crystal  symmetry  functional  ratio of POP to total scattering rate for holes in the pristine crystal at T = 600 K [%]  best-to-worst-axis S²σ ratio at 600 K from AMSET, at the hole concentration that maximises the best-axis S²σ  maximum p-type power factor along the best axis at 600 K from AMSET [μW/(cm K²)]  AMSET electrical conductivity at 600 K for a hole concentration of 10¹⁹ cm⁻³ [S/cm]  AMSET carrier mobility at a p-type doping level of 10¹⁹ cm⁻³ and T = 600 K [cm² V⁻¹ s⁻¹]
Cu2ZnSiSe4  Pmn21  AMSET without the carriers' screening of phonons (r2SCAN's bands fitted to HSE06's, with spin-orbit coupling)  96  3.3  15.4  28  17